Calculated properties

r2SCAN gives LaCs3F6 (P21/c) a unit-cell volume of 508.4 Å³ and a number of atoms in the cell of 20.

r²SCAN+U predicts that RbNa2NpCl6 (R3) has a conventional cell volume (hexagonal axes) of 897.0 Å³ and a number of formula units Z of 3.

HSE06 predicts that InPO4 (Pnma) has a unit cell volume (Z = 4) of 300.5 Å³ and a volume per atom of 12.52 Å³.

r2SCAN predicts that Ca4NiSe6 (R-3c) has a unit-cell volume (hexagonal axes, 66 atoms) of 1603 Å³.

r²SCAN+rVV10 predicts that Se7O6F30 (R-3) has a volume of the conventional unit cell (hexagonal axes) of 1566 Å³ and a number of formula units Z of 3.

rVV10 gives GeTe (R-3m) a unit cell volume (hexagonal axes) of 360.9 Å³ and a number of atoms in the cell of 12.

PBEsol predicts that ordered In0.4Al0.6As0.8P0.2 (I-4m2) has a unit-cell volume (20 atoms) of 486.5 Å³.

r2SCAN predicts that holmium gallium garnet (Ga5Ho3O12) has a volume of the conventional unit cell of 1830 Å³ and a number of atoms in the cell of 160.

MEAM (force field) predicts that tetrataenite (FeNi) has a unit cell volume (Z = 1) of 23.02 Å³.

GFN1-xTB (tight binding) predicts that Mo2W2SSe7 (P3m1) has a unit cell volume of 228.5 Å³ and a number of formula units Z of 1.

MEAM (force field) gives Ni16Fe6CoMn (Cmmm) a unit-cell volume (48 atoms) of 542.5 Å³ and a volume per atom of 11.30 Å³.

r2SCAN gives CuNbO3 (C2/m) a conventional cell volume (40 atoms) of 549.1 Å³.

SevenNet-0 (machine-learned potential) predicts that CdSiO3 (Imm2) has a cell volume V of 201.5 Å³ and a number of formula units Z of 4.

PBEsol gives Sn2CuAu (P3m1) a volume of the conventional unit cell of 243.8 Å³, a number of formula units Z of 3 and a volume per atom of 20.32 Å³.

SevenNet-l3i5 (machine-learned potential) gives BiLi2SbS4 (Pmma) a unit cell volume (16 atoms) of 350.4 Å³.

HISS predicts that TaB2 (P63/mmc) has a unit cell volume (Z = 4) of 115.1 Å³.

PBEsol+D3(BJ) gives Ga4P3Bi (P-43m) a cell volume of 178.8 Å³ and a number of formula units Z of 1.

SevenNet-0+D3(BJ) (machine-learned potential) predicts that SnCuScS3 (Cmc21) has a cell volume of 458.0 Å³ and a number of atoms in the cell of 24.

PBE predicts that B2 FeCo has a unit cell volume (2 atoms) of 23.28 Å³.

HSE06 predicts that CuPd8 (I4/mmm) has a conventional cell volume of 263.4 Å³, a number of atoms in the cell of 18 and a volume per atom of 14.63 Å³.

r2SCAN predicts that BiYCa2O6 (R3) has a unit cell volume (hexagonal axes, 30 atoms) of 427.8 Å³.

r²SCAN+rVV10 predicts that BaP (P-62m) has a volume of the conventional unit cell of 396.6 Å³ and a number of formula units Z of 6.

GAM gives YbKBr3 (Pm-3m) a conventional cell volume of 186.7 Å³ and a number of atoms in the cell of 5.

PBEsol gives MoTa (Pmmm) a volume of the conventional unit cell (Z = 4) of 130.7 Å³.

r2SCAN gives CdNb2TaP2S2 (P-6m2) a unit cell volume (8 atoms) of 146.3 Å³.

PET-OMAD-S (machine-learned potential) gives cubic PbCsBr3 (Pm-3m) a cell volume V of 202.6 Å³ and a number of formula units Z of 1.

PET-OMat-S (machine-learned potential) gives Cd2MgBeS2Se2 (Pm) a unit cell volume of 190.8 Å³ and a number of atoms in the cell of 8.

MACE-MPA-0 (machine-learned potential) gives AuZn2Ga2 (Ccc2) (remark: doubtful: it relaxed to a cell whose proportions differ from the given one's by over 8%) a unit cell volume of 365.4 Å³ and a number of formula units Z of 4.

r2SCAN predicts that CdAu2SiS3Te (Cm) has a unit cell volume of 386.4 Å³ and a number of formula units Z of 2.

PBE gives KLaS2 (R-3m) a cell volume V (hexagonal axes) of 353.5 Å³, a number of atoms in the cell of 12 and a volume per atom of 29.46 Å³.

LDA predicts that VLiNaKS4 (I-4) has a cell volume V of 353.5 Å³, a number of atoms in the cell of 16 and a volume per atom of 22.09 Å³.

BEEF-vdW gives LaZnGa3 (I-4m2) a unit-cell volume of 206.6 Å³ and a number of formula units Z of 2.